Crystal, Symmetry, Functional, Result
HgZnTe2, I-42d, N12, min. optical phonon freq. at Γ (imag. as negative) 30.42 cm⁻¹
BaCa2YPd, P4/mmm, DFT-r2SCAN, real part of the dielectric function at 633 nm -4.8; dielectric loss factor ε″ at 633 nm wavelength 12
Pb2S3, #166, r2SCAN+rVV10, min. optical phonon freq. at Γ (imag. as negative) 37.13 cm⁻¹
CuSb6O8(SO4)2, #2, r2SCAN+rVV10, magnetic moment 0.0 μB/atom